DFT (r2SCAN) run on La2CuGa7 (space group P4mm) finished: energy above the hull (EAH) = 0.0 meV atom⁻¹, atomisation energy per atom = 3.76 eV per atom, total density of states (TDOS) at E_F = 0.23 per eV per atom, band-structure Sommerfeld coefficient γ_band = 5.5 mJ/(mol K²), density = 6.99 g/cm³
DFT (r2SCAN) run on Ni3Sn4:Zn (6 Zn_Sn per 12 Sn sites) (remark: it fails the test of stability) finished: relative formation volume = -9.31 %, formation energy = -0.202 eV/atom, energy above the convex hull of competing phases = 0.045 eV/atom
PBEsol+DMFT run on ScTi2N (space group R-3m) finished: electronic specific heat coefficient = 11.696 mJ/(mol K²)
r2SCAN+rVV10 run on SnLa4S3 (space group I4/mmm) finished: energy above the hull (EAH) = 50 meV atom⁻¹, atomisation energy per atom = 5.74 eV per atom, total density of states (TDOS) at E_F = 0.39 per eV per atom, band-structure Sommerfeld coefficient γ_band = 7.36 mJ/(mol K²), density = 5.72 g/cm³, ΔE_f with SOC = -2.038 eV per atom
DFT (r2SCAN) run on Ru2Ta2Zr (space group Cmcm) finished: energy above the hull (EAH) = 92 meV atom⁻¹, atomisation energy per atom = 7.25 eV per atom, total density of states (TDOS) at E_F = 0.59 per eV per atom, band-structure Sommerfeld coefficient γ_band = 7.00 mJ/(mol K²), density = 12.94 g/cm³, ΔE_f with SOC = -0.414 eV per atom
PBEsol+DMFT run on MgTaCo2 (space group P4/mmm), +0.8% biaxial strain in the (001) plane finished: electronic specific heat coefficient = 16.924 mJ/(mol K²)
DFT (r2SCAN) run on tetragonal lithamide (LiNH2) finished: entropy of lattice vibrations at 50 K = 2.0 J/(mol K), entropy of lattice vibrations at 100 K = 9.2 J/(mol K), entropy of lattice vibrations at 200 K = 30.0 J/(mol K), entropy of lattice vibrations at 298 K = 49.6 J/(mol K), entropy of lattice vibrations at 600 K = 94.8 J/(mol K), entropy of lattice vibrations at 1000 K = 133.6 J/(mol K)
DFT (PBEsol) run on Al2RhTi (space group P4/mmm) finished: lowest ω_opt(Γ) (< 0 if imaginary) = 169.5 1/cm, isotropically averaged linear thermal expansion coefficient (TEC) at 300 K = 9.386 ppm/K, Grüneisen constant γ at 300 K = 1.620, Cp (300 K) = 92.04 J/(mol K), entropy at 298.15 K = 100.76 J/(mol K)
DFT (r2SCAN) run on SnCu2Y2 (space group P4/mbm) finished: energy above the hull (EAH) = 55 meV atom⁻¹, atomisation energy per atom = 4.35 eV per atom, total density of states (TDOS) at E_F = 0.54 per eV per atom, band-structure Sommerfeld coefficient γ_band = 6.40 mJ/(mol K²), density = 6.71 g/cm³, ΔE_f with SOC = -0.493 eV per atom
PBEsol+DMFT run on RuCuSrGe2 (space group I-4m2) finished: electronic specific heat coefficient = 9.460 mJ/(mol K²)
DFT (r2SCAN) run on Cu2Au2In (space group C2/m) finished: energy above the hull (EAH) = 65 meV atom⁻¹, atomisation energy per atom = 3.48 eV per atom, total density of states (TDOS) at E_F = 0.29 per eV per atom, band-structure Sommerfeld coefficient γ_band = 3.40 mJ/(mol K²), density = 13.28 g/cm³, ΔE_f with SOC = -0.083 eV per atom
PET-OMAD-S (machine-learned potential) run on Cd2MgS2Se (space group I-4m2) finished: lowest ω_opt(Γ) (< 0 if imaginary) = 42.39 1/cm, isotropically averaged linear thermal expansion coefficient (TEC) at 300 K = 5.706 ppm/K, Grüneisen constant γ at 300 K = 0.616, Cp (300 K) = 139.14 J/(mol K), entropy at 298.15 K = 212.40 J/(mol K)